Computed values

Within DFT-r2SCAN, Hf₃NV in C2/m is found to have a computed electronic band gap of 0.00 eV.

Within DFT-r2SCAN, Hf2TiNi2Rh2As4 in Pm is found to have an occupation n_4d per Rh atom of 8.3, a centroid of the occupied Rh 4d PDOS (E_F = 0) of -2.89 eV, an occupation n_4s per As atom of 1.5, a centroid of the occupied As 4s PDOS (E_F = 0) of -12.07 eV, an occupation n_4p per As atom of 3.7 and a centroid of the occupied As 4p PDOS (E_F = 0) of -4.30 eV.

Within HISS, InSe in C2/m (remark: doubtful: the k-points may have missed a band edge, or a crossing of bands) is found to have a computed smallest direct gap of 2.425 eV. In experiments on InSe (rhombohedral, R3m), the smallest direct gap is 1.35 eV.

Within r2SCAN+DMFT at 600 K, BiCu3Ni4O12 in Im-3 is found to have a magnetic-ion PDOS normalized to the total DOS at the poorer DMFT gap edge (0 when the gap is absent or determined by a wide band) of 0.00 %.

Within DFT-r2SCAN, the (001) surface of Sr2Pt3ZnGe4 in P-4m2 (ending in half a plane of Sr over Pt) is found to have a WF of 2.11 eV.

LaAuCdGe2 in I-4m2 was studied in DFT-HSE06 (remark: doubtful: it includes the strain energy of another functional's geometry), where its ΔH_f equals -0.54 eV per atom.

Within DFT-r2SCAN, Sr3La(CN2)2F5 in Cm is found to have an occupation n_2p per N atom of 4.0, a DOS-weighted average of E − E_VBM over occupied N 2p states of -2.52 eV, an occupation n_2p per F atom of 5.7 and a DOS-weighted average of E − E_VBM over occupied F 2p states of -4.13 eV.

MnCr3(PO4)4 in Pm was studied in r2SCAN+U, where its bulk modulus K equals 82 GPa.